Simulation summary

- Co2LiO6Te (P1, No. 1): r²SCAN+U shifted to the HSE06 gap theoretical absorption onset relative to the band gap 0.42 eV, E_onset (direct absorption, α = 10/μm) 2.32 eV, absorption coefficient at 589 nm from direct transitions 0.00 per μm, ideal solar cell efficiency for a 0.5 μm thick absorber with direct absorption only 13.6 %
- C22H10Cl4N2 (P-1, No. 2), at 3 GPa: r²SCAN+D3(BJ) CBM effective mass 1.31 m_0
- K2NaSbO4 (I-4): PBEsol CBM effective mass 0.48 m_0
- YbAsO4 (I41/amd): HSE06 (remark: 4f levels left out) theoretical direct gap E_g,dir 5.982 eV
- N3Y2Zr (I4/mmm, No. 139): r2SCAN volume 13.7 Å3/atom
- CaLaIrCu (Amm2): r2SCAN worst-axis resistivity scaling figure of merit ρ_0 × λ 19.1 ×10⁻¹⁶ Ω m²
- MoCrAl2B2 (Amm2): r2SCAN worst-axis resistivity scaling figure of merit ρ_0 × λ 96.4 ×10⁻¹⁶ Ω m²
- S5Sb2Tl4 (Cm, No. 8), antimony-121 Mössbauer spectra: r²SCAN+rVV10 average Mössbauer isomer shift (IS) referenced to InSb -3.06 mm/s
- glaucochroite (CaMnO4Si): r²SCAN+U u_rms(Si) along a at 298 K 0.073 Å, root-mean-square displacement of silicon atoms along b at 298 K 0.070 Å, √⟨u_c²⟩ of Si at 298 K 0.061 Å, u_rms(O) along a at 298 K 0.089 Å, root-mean-square displacement of oxygen atoms along b at 298 K 0.084 Å, √⟨u_c²⟩ of O at 298 K 0.079 Å
- hexagonal Ti5Si3(0001) on cubic C(111): r²SCAN+rVV10 closest atomic contact across the interface 2.01 Å
- Ba6AuScHf2Ti2O18 (P3m1): r2SCAN shear modulus 67 GPa, tensile modulus 173 GPa
- film of rock-salt LiI(100) on cubic PbS(100): r²SCAN+rVV10 with HSE06 band edges VBO (film relative to the substrate) -0.873 eV, CBO (film relative to the substrate) 3.65 eV
- AlCNSi (P3m1, No. 156), (0001) biaxial strain, ε = -1.2%: LDA lowest q = 0 optical phonon frequency ν_opt (minus sign if imaginary) 244.2 cm^-1, relative permittivity ε_r (electronic contribution, averaged over directions) 5.694, static refractive index n(0) averaged over directions 2.386, Δn (n_e − n_o) 0.018
- Sc3Hf5N8 (R-3m), (01-12) surface: r2SCAN surface energy per unit area 1.60 J m-2
- Mn2Rh2Sb (P-3m1, No. 164): r2SCAN formation energy per atom -0.33 eV per atom
- quartz-type gallium arsenate, interstitial gallium, growth conditions most conducive to defect formation: r²SCAN with HSE06 band edges (remark: further charges may be stable) E_form at the VBM (q = +3) -5.06 eV, E_form at the VBM (q = +2) -2.05 eV, E_form at the VBM (q = +1) 1.09 eV, E_form at the VBM (q = 0) 6.33 eV
- N2OSe3 (Cc, No. 9): rVV10 (remark: without LO-TO splitting) highest phonon wavenumber at q = 0 (without LO–TO splitting) 779 cm^-1
- CoGe4Rh2 (C2/m, No. 12): r2SCAN shear modulus 58.9 GPa, tensile modulus 153 GPa, Poisson's ratio 0.30, calculated density 8.21 g/cc, bulk modulus −V(∂P/∂V) 124 GPa, universal elastic anisotropy index 1.1
- O6TeY2 (P2_12_12_1, No. 19), positive charge carriers (holes): HSE06 + spin-orbit coupling (remark: The holes are so heavy that they may hop rather than move in bands, which the calculation assumes) peak relaxation-time-normalized power factor at 300 K 5.9 ×10¹⁰ W/(m K² s), peak relaxation-time-normalized power factor at 600 K 5.6 ×10¹⁰ W/(m K² s), peak relaxation-time-normalized power factor at 900 K 5.1 ×10¹⁰ W/(m K² s)
- Ba3P3Sc (Pnma, No. 62): r²SCAN+rVV10 average partial charge on barium by Bader partitioning 1.32 e, average partial charge on scandium by Bader partitioning 1.64 e, average partial charge on phosphorus by Bader partitioning -1.86 e
- SrCa4O5 (C2/m), at 600 K: r2SCAN cutoff frequency for 50% of the phonon heat transport 87 cm^-1, cutoff frequency for 90% of the phonon heat transport 247 cm^-1
- Y5SbTe4 (I4/mmm): r²SCAN+rVV10 DOS at E_F 0.45 per eV per atom
- Ag(111) on TeO2(100) (paratellurite structure): r²SCAN+rVV10 with HSE06 band edges Schottky barrier height for electrons 1.49 eV
- Au2La5Zn (I4/mcm, No. 140): r2SCAN formation energy per atom -0.51 eV per atom
- Tl2LaYSe4 (P2/m): r²SCAN+rVV10 yttrium 4d occupation number per atom 1.7, selenium 4p occupation number per atom 4.6, centroid of the occupied Se 4p PDOS (E_VBM = 0) -2.39 eV
- IrScSi (Pnma, No. 62): r²SCAN + spin-orbit coupling (remark: The undoped crystal's own electrons and holes change the coefficient by 10 μV/K or more up to 10²¹ per cm³ at 300 K, up to 10²¹ at 600 K and up to 10²¹ at 900 K, and the second set's often at heavier doping and lower temperature too. Those values, of which some even have their sign reversed, hang on the overlap, and on giving electrons and holes the same relaxation time. HSE06 gives these bands no gap) intrinsic Seebeck coefficient along the a axis at 300 K -42 μV/K, intrinsic Seebeck coefficient along the a axis at 600 K -73 μV/K, intrinsic Seebeck coefficient along the a axis at 900 K -88 μV/K, undoped b-axis Seebeck coefficient at 300 K -16 μV/K, undoped b-axis Seebeck coefficient at 600 K -25 μV/K, undoped b-axis Seebeck coefficient at 900 K -24 μV/K
- hexagonal tungsten carbide, (10-11) face: PBEsol surface energy per unit area 4.22 J m-2 [lab value: WC (P-6m2): mean surface energy = 2.8 J/m²]
- Au2Cs3KSb2 (Pm, No. 6): r²SCAN+rVV10 volume 39.0 Å3/atom
- LaLiSn2 (Cmcm, No. 63): r2SCAN reflectivity (450 nm) 50 %, reflectivity (550 nm) 47 %, reflectivity (633 nm) 49 %, reflectivity (650 nm) 50 %
- VPd2 on a 3C-SiC(100) substrate: r²SCAN with HSE06 band edges (remark: this method failed its lab check) Schottky barrier height for electrons 0.53 eV, Schottky barrier height for holes 1.69 eV
- gadolinium zirconate (C2/m, No. 12): r2SCAN (remark: without LO-TO splitting) highest phonon wavenumber at q = 0 (without LO–TO splitting) 816 cm^-1
- AsF4Na (P2_1/c, No. 14): r²SCAN+rVV10 shifted to the HSE06 gap E_onset (direct absorption, α = 1/μm) 6.78 eV, theoretical absorption onset relative to the band gap 0.11 eV, E_onset (direct absorption, α = 10/μm) 6.88 eV, absorption coefficient at 589 nm from direct transitions 0.00 per μm, ideal solar cell efficiency for a 0.5 μm thick absorber with direct absorption only 0.0 %